r2SCAN+rVV10 with HSE06 band edges run on Cu2MgSiTe3S (Cm), F on S's site finished: 0–0 transition energy for hole capture starting from charge state 0 = 1.27 eV, reorganization energy for hole capture by the q = 0 defect = 0.66 eV, mean phonon energy ħω for hole capture at q = 0 = 20 meV, lower limit of the Huang-Rhys parameter for hole capture at q = 0 = 32.4, crossing-point barrier for nonradiative multiphonon hole capture by the center in charge state 0 = 0.14 eV, emission peak energy for radiative hole capture in charge state 0 = 0.61 eV
r2SCAN with HSE06 band edges run on AlLa3MgS7 (P63), scandium substitutional on magnesium finished: luminescence band width at room temperature for capture of a hole by the defect with charge 0 = 0.35 eV
hybrid DFT (HSE06) run on pseudowollastonite-type O3SiSr finished: electronic contribution to the dielectric constant = 2.56, refractive index n = 1.60, birefringence magnitude = 0.036, below-bandgap Fresnel reflectance = 0.053, electronic polarizability = 6.09 Å³ per formula unit; vs experimental value: refractive index = 1.599 (at 589 nm, least principal value)
r2SCAN with HSE06 band edges run on Al7N8Y (Cm), magnesium substitutional on aluminum, at (0.1, 0, 0.67), Wyckoff 2a (remark: further charges may be stable) finished: acceptor level (0/-) above Ev = 1.00 eV, acceptor level (0/-) below Ec = 3.53 eV
r2SCAN+rVV10 run on P21/c Sr2B2O5(001) on F-43m GaP(110) finished: separation work = 1.19 J/m2, smallest cross-interface atomic separation = 2.01 angstrom, interface dipole = -3.39 eV
r2SCAN+rVV10 run on Se3Y (C2) finished: formation energy relative to the convex hull = 67 meV/atom, cohesive energy Ec = 4.44 eV per atom, ρ = 4.96 g/cm³
DFT (r2SCAN) run on In3Mg3Ni2Pt (P-62m) finished: plasma frequency ωp = 4.57 eV, √⟨v_F²⟩ = 6.25 ×10⁵ m/s, ρλ = 16.2 ×10⁻¹⁶ Ω m², minimum plasma energy ħω_p = 4.02 eV, max. plasma freq. = 4.83 eV, figure of merit ρλ along the optimal transport axis = 15.7 ×10⁻¹⁶ Ω m²
hybrid DFT (HSE06) run on In3N2P (P3m1), uniaxial strain ε = +1% along [11-20] finished: calculated electronic band gap = 0.00 eV
MS-B86bl run on VH4O2Cl2 (C2/m) (remark: not the ground state; doubtful: it relaxed to a cell whose proportions differ from the given one's by over 8%) finished: E_form = -1.05 eV per atom
hybrid DFT (HSE06) run on vacancy-ordered double perovskite Br6Cs2Pd (Fm-3m) finished: calculated electronic band gap = 1.50 eV; vs experimental value: band gap = 1.6 eV
r2SCAN+U run on Li4CrRhO6 (P1) finished: separation of the two highest valence bands in the VBM spin channel = 0.15 eV
r2SCAN+rVV10 run on CsSb2Br7 (P-1), 121Sb Mössbauer spectrum finished: site-averaged isomer shift δIS (rel. to InSb) = -8.01 mm/s
PBEsol+DMFT at 600 K with a fixed double counting, paramagnetic run on Mn2GaC MAX phase (P63/mmc) finished: DMFT gap in the paramagnetic phase = 0.0 eV, largest DMFT instantaneous local moment m_inst along the spin quantisation axis = 2.47 Bohr magnetons, maximum single-axis long-lived local moment of the paramagnetic phase from DMFT = 1.68 Bohr magnetons
hybrid DFT (HSE06) run on CoIr2Sc3 (Cmmm) finished: electronic density of states near the Fermi level (within about 0.4 eV) = 0.212 states/eV per atom, spin polarization P close to the Fermi level = 17.09 %, maximum spin magnetic moment on a single atom = 1.515 Bohr magnetons
DFT (r2SCAN) run on As4CoLa2Pd3 (P-4m2) finished: E_form = -0.92 eV per atom
r2SCAN+rVV10 run on Na2CdSe2 (P3m1) finished: Vzz at the Cd nucleus = -4.84 ×10²¹ V/m², EFG asymmetry parameter η at the Cd site = 0.00
r2SCAN+rVV10 with HSE06 band edges run on AsLaSeSr (R3m), oxygen substitutional on arsenic, in the growth regime where the defect forms most readily finished: defect formation enthalpy with the Fermi energy at midgap = 0.13 eV
DFT (r2SCAN) run on (111) PtS2 surface (Fd-3m) finished: surface ionization potential = 5.53 eV
DFT (r2SCAN) run on SrCa2MgNi (P4/mmm) finished: absolute value of eQV_zz/h at the calcium nucleus = 3.24 MHz, highest-frequency Ca NQR line = 0.694 MHz, Vzz at the Mg nucleus = -2.67 ×10²¹ V/m², EFG asymmetry parameter η at the Mg site = 0.00, absolute value of eQV_zz/h at the magnesium nucleus = 12.9 MHz, highest-frequency Mg NQR line = 3.86 MHz
DFT (r2SCAN) run on Co3NiSe4 (P-43m) finished: average atomic basin volume of nickel from Bader analysis = 12.3 Å^3, average atomic basin volume of cobalt from Bader analysis = 12.9 Å^3, average atomic basin volume of selenium from Bader analysis = 26.9 Å^3
DFT (r2SCAN) run on TiMn (Pm-3m) (remark: the magnetic order is undecided) finished: maximum on-site magnetic moment = 2.53 Bohr magnetons, magnetisation μ0M = 0.40 T, abs(P(EF)) = 76 %, magnetic energy difference ΔE = E_other − EFM (lowest-energy other order) = 1 meV per magnetic atom
hybrid DFT (HSE06) run on zincblende Si0.5Ge0.5, hydrogen–hydrogen complex (H_i–H_i), modeled as an ordered alloy finished: total magnetisation (charge state 0) = 0 Bohr magnetons
DFT (r2SCAN) run on Cu2IrLa8 (C2/m) finished: ρλ along the worst axis = 31.6 ×10⁻¹⁶ Ω m²
DFT (r2SCAN) run on (001) AsIn2Pd8 surface (P4/mmm) finished: surface energy γ = 1.36 J/m2